r2SCAN+rVV10 gives C8H18N10S2 (P-1) a formation energy of 0.05 eV/atom. r²SCAN predicts that Ba2In2O5 (C2/c) has an avg. Bader charge (Ba) of 1.56 e, an avg. Bader charge (In) of 1.85 e and an avg. Bader charge (O) of -1.37 e. r²SCAN gives Ca1 Ni6 P4 (P-6m2) a N(EF) of 0.48 per eV per atom. r²SCAN gives Pd5 Sc1 Te1 (P4/mmm) a calculated electronic band gap Eg with SOC included of 0.00 eV.